DFT results

rVV10 gives ordered PtTeSe$_{1.5}$S$_{2.5}$ in P1 a cell volume of 285.3 Å³, a number of atoms in the cell of 12 and a volume per atom of 23.78 Å³.
DFT-r2SCAN predicts that intermetallic CuAl$_{2}$ in I4/mmm has a cell volume of 85.07 Å³ and a number of formula units Z of 2.
MACE-MPA-0+D3(BJ) (machine-learned potential) predicts that B2 CaO has a cell volume (2 atoms) of 24.56 Å³ and a volume per atom of 12.28 Å³.
DFT-PBEsol predicts that CdMg3S3Te in R3m has a cell volume (hexagonal axes, 24 atoms) of 609.5 Å³.
SevenNet-l3i5 (machine-learned potential) predicts that BiScO$_{3}$ (bismuth scandium oxide) in Pcca has a cell volume of 310.2 Å³, a number of atoms in the cell of 20 and a volume per atom of 15.51 Å³.
DFT-r2SCAN gives intermetallic TaVMo$_{6}$ in P4/mmm a cell volume (Z = 1) of 124.6 Å³ and a volume per atom of 15.58 Å³.
DFT-r2SCAN predicts that CdHgAs$_{4}$ (cadmium mercury arsenide) in F222 has a cell volume of 618.2 Å³, a number of formula units Z of 4 and a volume per atom of 25.76 Å³.
MACE-MPA-0 (machine-learned potential) gives Nd$_{2}$CuO$_{4}$ (neodymium copper oxide) in Fmmm a cell volume of 367.0 Å³ and a number of formula units Z of 4.